Crystal, Symmetry, System, Functional, Remark, Result
Sr2BN2F, Pnma, "C dopant on a N site (C_N), 4c (0.15, 0.25, 0.93)", r2SCAN with HSE06 band edges, -, unpaired-spin count for q = +1 2; unpaired-spin count for q = 0 1; unpaired-spin count for q = -1 0.00
BaDy2PdO5, P4/mbm, Ba vacancy (V_Ba), r2SCAN with HSE06 band edges, further charges may be stable, unpaired-spin count for q = -1 1; unpaired-spin count for q = -2 0.00
Cu2BeSnSe4, I-4, Cu on Sn's site, r2SCAN with HSE06 band edges, -, unpaired-spin count for q = 0 3; unpaired-spin count for q = -1 2; unpaired-spin count for q = -2 1
Ba8Al10O5(BO3)12, P-1, "Be dopant on a B site (Be_B), lattice site 2i, frac. coords [0.32, 0.15, 0.09]", r2SCAN with HSE06 band edges, further charges may be stable, unpaired-spin count for q = 0 1; unpaired-spin count for q = -1 0.00
α-BaSn(PO4)2, -, "N dopant on an O site (N_O), Wyckoff 8j, x = 0.02, y = 0.26, z = 0.31", r2SCAN with HSE06 band edges, -, unpaired-spin count for q = +2 1; unpaired-spin count for q = +1 0.00; unpaired-spin count for q = 0 1; unpaired-spin count for q = -1 0.00
hexagonal antiperovskite Ba3SbN, -, C dopant on a Sb site (C_Sb), r2SCAN+rVV10 with HSE06 band edges, -, unpaired-spin count for q = +2 3; unpaired-spin count for q = +1 2; unpaired-spin count for q = 0 1; unpaired-spin count for q = -1 0.00
perovskite LaRhO3, -, La antisite on the Rh site (La_Rh), r2SCAN with HSE06 band edges, -, unpaired-spin count for q = +1 1; unpaired-spin count for q = 0 0.00
Li2MgBr4, Cmmm, Eu dopant on a Li site (Eu_Li), r2SCAN with HSE06 band edges, -, unpaired-spin count for q = +2 6; unpaired-spin count for q = +1 7; unpaired-spin count for q = 0 8; unpaired-spin count for q = -1 7
Sc6TeO12, R-3, Te vacancy (V_Te), r2SCAN with HSE06 band edges, further charges may be stable, unpaired-spin count for q = -2 0.00; unpaired-spin count for q = -5 1; unpaired-spin count for q = -6 0.00
maricite-type AgMgVO4, -, Mo dopant on a vanadium site (Mo_V), r2SCAN with HSE06 band edges, further charges may be stable, unpaired-spin count for q = +1 0.00; unpaired-spin count for q = 0 1
rhombohedral perovskite LaAlO3, -, La interstitial (La_i), r2SCAN with HSE06 band edges, -, unpaired-spin count for q = +3 0.00; unpaired-spin count for q = +2 1; unpaired-spin count for q = 0 1
Si2(CN2)N2, Aea2, Cu on C's site, r2SCAN with HSE06 band edges, -, unpaired-spin count for q = 0 1; unpaired-spin count for q = -1 2; unpaired-spin count for q = -2 1; unpaired-spin count for q = -3 0.00
MgCrO4, Cmcm, interstitial H, r2SCAN with HSE06 band edges, -, unpaired-spin count for q = +1 0.00; unpaired-spin count for q = 0 1
Sr2P2S6, P2_1/c, "Cl dopant on a S site (Cl_S), 4e site (0.36, 0.5, 0.26)", r2SCAN with HSE06 band edges, further charges may be stable, unpaired-spin count for q = +1 0.00; unpaired-spin count for q = 0 1; unpaired-spin count for q = -1 0.00
MgCd4Te5, I-4m2, "In on Cd's site, site 4e at 0 0 0.2", r2SCAN+rVV10 with HSE06 band edges, further charges may be stable, unpaired-spin count for q = +1 0.00; unpaired-spin count for q = 0 1
CaGeSiO5, C2/c, Li dopant on a Ca site (Li_Ca), r2SCAN with HSE06 band edges, further charges may be stable, unpaired-spin count for q = 0 1; unpaired-spin count for q = -1 0.00